DFT results

Formula & Symmetry & Functional & Distance to the next valence band of its spin [eV] \\
\hline
K2MoB2O6 & P-1 & r²SCAN+U & 0.52 \\
PuBa4S6 & R-3c & r²SCAN+rVV10 & 0.12 \\
CaMo2O10P2 & C2/c & r²SCAN+U & 0.07 \\
MnBa2P2 & Ibam & r²SCAN+rVV10 & 0.00 \\
NaBa2PuO6 & Fm-3m & r²SCAN & 0.00 \\
PbCu2Se2O6Br2 & Cmcm & r²SCAN & 0.00 \\
Pd3BaF9 & C222_1 & r²SCAN & 0.00 \\
Fe2BaF8 & C2 & r²SCAN+U & 0.24 \\
MoFeCl6 & P-31c & r²SCAN+U+rVV10 & 0.04 \\
FeBaAsF & P4/nmm & r²SCAN & 0.39 \\
CuAc4O7 & C2/m & r²SCAN & 0.70 \\
CuMnVO4 & Cmcm & r²SCAN+U & 0.00 \\
MgNiAl4O8 & R3m & r²SCAN+U & 0.00 \\
UScMg2N4 & P2/m & r²SCAN & 0.89 \\
MoInBa2O6 & I4/mmm & r²SCAN+U & 1.45 \\
Al2LaBa3O8 & P2/c & r²SCAN & 0.00 \\